rVV10 gives V3HfSSe7 (Cm) a unit-cell volume of 523.5 Å³, a number of formula units Z of 2 and a volume per atom of 21.81 Å³.
SevenNet-l3i5 (machine-learned potential) predicts that Ga4N3Bi (P-4m2) has a unit cell volume of 126.3 Å³, a number of formula units Z of 1 and a volume per atom of 15.79 Å³.
r2SCAN gives Mn2SrAs2 (I4/mmm) a cell volume (Z = 2) of 218.4 Å³.
MACE-MPA-0 (machine-learned potential) gives zinc-blende CdS (F-43m) a unit-cell volume (Z = 4) of 210.4 Å³ and a volume per atom of 26.30 Å³.
GAM predicts that WNi3 (P4/mmm) has a cell volume (4 atoms) of 48.67 Å³ and a volume per atom of 12.17 Å³.
r2SCAN gives Y5N4 (P-3m1) a cell volume V of 151.0 Å³ and a number of formula units Z of 1.
PBEsol gives Co6BPb2 (Fm-3m) a cell volume of 435.1 Å³ and a number of atoms in the cell of 36.
HSE06 gives AgCuAl4 (P4/mmm) a volume of the conventional unit cell of 103.6 Å³, a number of formula units Z of 1 and a volume per atom of 17.26 Å³.
r2SCAN gives Cd3Zn3O2Te4 (Cm) a volume of the unit cell of 616.3 Å³ and a number of atoms in the cell of 24.
HISS gives SnAgFrCl5F (P1) a unit-cell volume of 290.6 Å³ and a number of atoms in the cell of 9.
PBEsol predicts that Ba6Se3TeS2 (C2/m) has a unit-cell volume (24 atoms) of 841.7 Å³.
HSE06 gives matlockite-type BaFCl (P4/nmm) a cell volume (6 atoms) of 141.5 Å³.
r²SCAN+rVV10 predicts that Mg2HfSn2Se8 (P212121) has a unit-cell volume of 1337 Å³ and a number of formula units Z of 4.
LDA predicts that AlNiPdTi (F-43m) has a unit cell volume (16 atoms) of 212.1 Å³ and a volume per atom of 13.26 Å³.
PBE gives MgSiO3 (Pnma) a unit cell volume (20 atoms) of 167.8 Å³.
r2SCAN gives Al3AgSc2 (Fmmm) a unit-cell volume of 890.4 Å³ and a number of formula units Z of 8.